1. KZn2BO3Br2 (R32, rhombohedral): r²SCAN highest polar longitudinal optical phonon frequency 1318 cm^-1
2. orthorhombic NiTi$_{2}$O$_{5}$ (Cmcm): r2SCAN+U and HSE06 highest polar longitudinal optical phonon frequency 889 cm^-1
3. monoclinic Hf(SeO$_{3}$)$_{2}$ (hafnium selenite) (P2$_{1}$/c): r²SCAN highest polar longitudinal optical phonon frequency 916 cm^-1
4. trigonal MnS$_{2}$O$_{6}$F$_{2}$ (manganese(II) fluorosulfate) (P$\bar{3}$): r2SCAN+U+rVV10 and HSE06 highest polar longitudinal optical phonon frequency 1343 cm^-1
5. RbCaAs (P4/nmm): r2SCAN and r2SCAN+rVV10 highest polar longitudinal optical phonon frequency 234 cm^-1